DFT results

| Compound | Symmetry | System | Method | Remark | Result |
|---|---|---|---|---|---|
| a-Si-Al-O-N (cation ratio Si:Al = 62:38, N/(N+O) = 0.18) | - | - | a learned potential | - | density 2.600 g/cm³; number density 77.667 atoms/nm³; mean coordination of the cations 4.092 |
| TaFeIr2 | I-4m2 | - | MS-B86bl | not the ground state | theoretical band gap 0.00 eV |
| amorphous Ta44Al36Hf13Si7 oxide | - | - | r2SCAN+rVV10 | a learned potential made the glass | density 6.11 g/cm³ |
| Nb2MoIr intermetallic | No. 123 | - | PET-MAD-S 1.6 (machine-learned potential) | - | elastic constant C44 62.79 GPa; Poisson's ratio (Hill average) 0.346; longitudinal speed of sound in a polycrystal 4.784 km/s; transverse speed of sound in a polycrystal 2.321 km/s; elastic Debye temperature 305.3 K |
| MnLaSbO6 | No. 163 | temperature: 300 | r2SCAN meta-GGA | without scattering by spins | lattice thermal conductivity in its best direction at 300 K by the Boltzmann equation in r2SCAN 7.93 W/(m K); mean lattice thermal conductivity with one isotope of each element at 300 K by the Boltzmann equation in r2SCAN 7.28 W/(m K); lattice thermal conductivity along a at 300 K by the Boltzmann equation in r2SCAN 7.93 W/(m K); lattice thermal conductivity along b at 300 K by the Boltzmann equation in r2SCAN 7.93 W/(m K); lattice thermal conductivity along c at 300 K by the Boltzmann equation in r2SCAN 5.94 W/(m K) |
| CrP2O7 | No. 2 | - | r2SCAN+U | - | theoretical band gap 2.95 eV |
| Er3BeCrS7 (erbium beryllium chromium sulfide) | No. 173 | - | r2SCAN meta-GGA | - | net moment without 4f moments 0.00 μB per formula unit |
| NaPuP2O8 | No. 12 | - | r2SCAN+U | - | energy above hull 94 meV/atom; density 4.40 g/cm³ |
| Ti3CoPd2 | P4/mmm | - | r2SCAN meta-GGA | - | resistivity times mean free path along worst axis 24.1 ×10⁻¹⁶ Ω m²; spin polarisation of current 15 % |
| a-Si-La-O-N (cation ratio Si:La = 66:34, N/(N+O) = 0.06) | - | - | HSE06 hybrid DFT | a learned potential made the glass | theoretical gap with tail states 5.025 eV |
| Ba4CrSn3O12 | Im-3m | - | r2SCAN+U | - | effective density of valence states at 300 K 1.5e+20 per cm³; distance to the next valence band of its spin 0.00 eV; distance to the valence top of the other spin 0.37 eV |
| In2Ga2Sn intermetallic | No. 12 | - | r2SCAN meta-GGA | - | electrons per atom (filled shells, In 5s) 1.3; band centre from the Fermi level (filled shells, In 5s) -4.61 eV; electrons per atom (filled shells, In 5p) 1.7; band centre from the Fermi level (filled shells, In 5p) -3.86 eV; electrons per atom (filled shells, Ga 4s) 1.2; band centre from the Fermi level (filled shells, Ga 4s) -5.43 eV |
| FeAs4 (iron arsenide) | No. 12 | (001) surface, 18.6 Å thick layer | r2SCAN meta-GGA | - | work function 4.93 eV |
| Zn2Cd3SeSTe3 | No. 8 | - | HSE06 hybrid DFT | - | volume 29.2 Å³/atom |
| Ta2W3Mo2 | R-3m | - | r2SCAN meta-GGA | - | energy of formation -0.13 eV/atom |
| MgZnO2 (magnesium zinc oxide) | No. 33 | - | MACE-MPA-0+D3(BJ) (machine-learned potential) | - | energy of formation -2.22 eV/atom |
| Ag2SiO3 | No. 19 | - | HSE06 hybrid DFT | - | energy of formation -1.48 eV/atom |
| SrAl2S4 (strontium aluminum sulfide) | No. 66 | conduction electrons | r2SCAN+SOC | - | Seebeck coefficient at 900 K (doping 1e+18 per cm³) -652 μV/K; Seebeck coefficient at 900 K (doping 1e+19 per cm³) -455 μV/K; Seebeck coefficient at 900 K (doping 1e+20 per cm³) -262 μV/K; Seebeck coefficient at 900 K (doping 1e+21 per cm³) -97 μV/K |
| Hf3RhCu2 intermetallic | - | (110) surface slab, approximately 9 Å thick, {110} in cubic notation, with nickel replacing the outermost copper | rev-vdW-DF2 | - | density of states within about 0.2 eV of the Fermi level 0.852 states/eV per atom |
| Lu on BP(001) | - | - | r2SCAN with HSE06 band edges | this method failed a lab check: a barrier's change between two contacts on one III–V crystal; this method failed a lab check: a barrier's change between two nitrides or other such compounds on Si or Ge | electron barrier 0.650 eV; hole barrier 1.30 eV |
| a-HfLaYSiOx (Hf:La:Y:Si = 53:19:19:9) | - | - | r2SCAN+rVV10 | a learned potential made the glass | density 7.453 g/cm³; Young's modulus 119.290 GPa; mean coordination of the cations 6.312; mean bond length 2.213 Å; formation energy -3.716 eV/atom |
| CsAgHfTe3 | P21/m | Sr on Ag's site | r2SCAN+rVV10 with HSE06 band edges | - | transition level above valence band (+1/0) 0.73 eV; transition level below conduction band (+1/0) 0.05 eV |
| BaCuAlGe2 (barium copper aluminum germanide) | No. 119 | - | r2SCAN meta-GGA | - | field gradient Vzz (Ba) 3.42 ×10²¹ V/m²; field gradient's asymmetry (Ba) 0.00; quadrupole coupling size (Ba) 19.5 MHz; highest NQR line (Ba) 9.76 MHz; field gradient Vzz (Cu) -1.32 ×10²¹ V/m²; field gradient's asymmetry (Cu) 0.00 |
| FeAuSn2 | P-3m1 | - | r2SCAN+SOC | - | orbital moments (spins along a, Fe) 0.060 μB; orbital moments (spins along a, Au) 0.011 μB |